Calculated properties

Formula; Symmetry; Functional; Result
CrTl; Fd-3m; SevenNet-0 (machine-learned potential); "unit cell volume 349.2 Å³; number of atoms in the cell 16"
Cs₂SiTe₄; C2/m; r2SCAN+rVV10; "volume of the unit cell 1204 Å³; number of atoms in the cell 28"
BaNiPuSe3; Cmcm; r2SCAN+rVV10; unit cell volume (Z = 4) 607.0 Å³
L10 PdZn; P4/mmm; r2SCAN+rVV10; unit-cell volume (Z = 1) 27.48 Å³
Pb₂CGe; P3m1; MACE-MPA-0 (machine-learned potential); "unit-cell volume 399.9 Å³; number of atoms in the cell 16; volume per atom 24.99 Å³"
LiAsCl₆; R3̄; DFT-r2SCAN; "volume of the unit cell (hexagonal axes) 542.8 Å³; number of atoms in the cell 24"
SiC; Cmmm; DFT-PBEsol; unit-cell volume (Z = 4) 116.4 Å³
Fr2CrVS4; Fddd; r2SCAN+rVV10; "unit cell volume (64 atoms) 1972 Å³; volume per atom 30.81 Å³"
AgCoS₂; R3̄m; DFT-PBEsol; unit cell volume (hexagonal axes, Z = 3) 198.5 Å³
Li4SSe; R-3m; DFT-PBE; "unit cell volume (hexagonal axes) 304.2 Å³; number of formula units Z 3"
HgCr₅Se₈; C2/m; DFT-r2SCAN; "volume of the conventional unit cell (Z = 2) 602.0 Å³; volume per atom 21.50 Å³"
Li₂NbTaO₆; R3; DFT-PBE; "volume of the conventional unit cell (hexagonal axes, 30 atoms) 345.0 Å³; volume per atom 11.50 Å³"
Cs₂Ga₃; I4/mmm; PET-MAD-S 1.6 (machine-learned potential); "volume of the conventional unit cell 632.0 Å³; number of atoms in the cell 20; volume per atom 31.60 Å³"
Rb₂Cu₂TiS₄; P4₂/mcm; r2SCAN+rVV10; "unit cell volume 405.4 Å³; number of atoms in the cell 18"
MnF₄; I4₁md; r2SCAN+U; "cell volume V 228.2 Å³; number of formula units Z 4"
Hf₃TiSe₈; P1; DFT-r2SCAN; "unit cell volume 266.7 Å³; number of formula units Z 1"
CrNi2Rh; P4/mmm; DFT-PBEsol; volume of the unit cell (Z = 1) 46.02 Å³
YCdGa; Cmcm; PET-OMat-S (machine-learned potential); "unit cell volume 271.8 Å³; number of atoms in the cell 12"
NaTlO₂; R3̄m; r2SCANh; volume of the conventional unit cell (hexagonal axes, Z = 3) 159.4 Å³
NbPd₃Zn₂; P4/mmm; DFT-r2SCAN; "volume of the conventional unit cell 87.77 Å³; number of atoms in the cell 6"
Ba₂GaBi₃; Pmm2; r2SCAN+rVV10; "cell volume 222.8 Å³; number of formula units Z 1"
Hf₃TaC₄; P4/mmm; DFT-r2SCAN; "unit cell volume 96.80 Å³; number of formula units Z 1"
HfMoCo₄; F4̄3m; DFT-PBEsol; unit-cell volume (Z = 4) 294.4 Å³
BaVCoAs₂; P4/nmm; DFT-r2SCAN; "cell volume (Z = 2) 208.3 Å³; volume per atom 20.83 Å³"
HfZrO₄; I4̄m2; DFT-PBEsol; "volume of the conventional unit cell 167.9 Å³; number of atoms in the cell 12; volume per atom 13.99 Å³"
TaNbP₂; Imm2; PET-MAD-S 1.6 (machine-learned potential); "volume of the unit cell (8 atoms) 126.8 Å³; volume per atom 15.85 Å³"
layered LiVO2; R-3m; HSEsol; "unit cell volume (hexagonal axes) 103.8 Å³; number of atoms in the cell 12"
Mg2RhAl; P4mm; DFT-r2SCAN; "unit cell volume 68.56 Å³; number of atoms in the cell 4; volume per atom 17.14 Å³"
Li₂Mg₂HfTeSe₄; C2/m; DFT-r2SCAN; "volume of the unit cell 436.2 Å³; number of atoms in the cell 20"
Ni₃Ag₂Cu₂; C2/m; EAM (force field); "conventional cell volume (Z = 2) 187.3 Å³; volume per atom 13.38 Å³"
SrPbTi2O6; Fm-3m; PET-OMAD-S (machine-learned potential); "cell volume 476.5 Å³; number of formula units Z 4"
PbHg₂I₆; R3m; MACE-MPA-0+D3(BJ) (machine-learned potential); unit cell volume (hexagonal axes, 27 atoms) 1004 Å³